First-principles data

V-Rh-Ga compound V6RhGa [No. 200] / r2SCAN / resistivity ρ at 300 K: 97.0 μΩ·cm
SrCuScSe2S [No. 63], electron transport / r2SCAN with spin–orbit coupling (remark: The undoped crystal's own electrons and holes change the coefficient by 10 μV/K or more up to 10¹⁸ per cm³ at 900 K, and the second set's often at heavier doping and lower temperature too. Those values hang on the gap, and on giving electrons and holes the same relaxation time. r2SCAN usually makes a gap too narrow. HSE06 gives these bands a gap of 1.57 eV) / thermopower at 900 K for a doping level of 1e+18 cm⁻³: -546 μV/K / thermopower at 900 K for a doping level of 1e+19 cm⁻³: -415 μV/K / thermopower at 900 K for a doping level of 1e+20 cm⁻³: -228 μV/K / thermopower at 900 K for a doping level of 1e+21 cm⁻³: -89 μV/K